We ran PBEsol+DMFT on MgNi2Si2 in Cmcm, #63 and found that its electronic specific-heat coefficient γ is 4.295 mJ/(mol K²).
We ran PBEsol+DMFT on Co3N in P-6m2, #187 and found that its electronic specific-heat coefficient γ is 62.44 mJ/(mol K²).
When WMnFeAl in F-43m (+1% biaxial strain in the (001) plane) is calculated with PBEsol+DMFT, the electronic specific-heat coefficient γ is 1.528 mJ/(mol K²).
We ran PBEsol+DMFT on Ru6BSi2 in P-62m, #189 and found that its electronic specific-heat coefficient γ is 19.998 mJ/(mol K²).
We ran PBEsol+DMFT on Ge3NbO8 in Cmmm, #65 (same cell size and shape as Hf3NbO8) and found that its electronic specific-heat coefficient γ is 6.13 mJ/(mol K²).
When VRuCo2 in P4/mmm, #123 is calculated with PBEsol+DMFT, the electronic specific-heat coefficient γ is 14.876 mJ/(mol K²).
When tetragonal Mo2B in I4/mcm, #140 is calculated with PBEsol+DMFT, the electronic specific-heat coefficient γ is 6.246 mJ/(mol K²). Experiment gives it a Sommerfeld coefficient of 8.52 mJ/(mol K²).
When Ta2RuNi in P4/mmm, #123 is calculated with PBEsol+DMFT, the electronic specific-heat coefficient γ is 9.192 mJ/(mol K²).